{"formula": "cubic intermetallic AuSn3", "sg": "Pm-3m, No. 221", "xc": "DFT (PBE)", "remark": "doubtful", "DOS within ~0.2 eV of EF [states/eV per atom]": 0.328, "average Fermi velocity [10⁵ m/s]": 10.26}
{"formula": "monoclinic V2TaCrC4 (vanadium tantalum chromium carbide)", "sg": "C2/m, No. 12", "xc": "r2SCAN meta-GGA", "DOS within ~0.2 eV of EF [states/eV per atom]": 0.316, "spin polarisation of the electronic states near the Fermi level [%]": -36.19, "largest on-site spin moment [μB]": 1.902}